First-principles data

Formula; Symmetry; Theory; Result
CaCdPt; Pnma; r2SCAN; "conventional cell volume 265.0 Å³; number of atoms in the cell 12; volume per atom 22.08 Å³"
CoFe3Ni2P3; Amm2; PBE; conventional cell volume (18 atoms) 198.7 Å³
NbNi5; P-62m; HSE06; "unit cell volume 68.71 Å³; number of formula units Z 1"
Cr3Al; Pm-3n; SCAN; "volume of the conventional unit cell 93.18 Å³; number of formula units Z 2"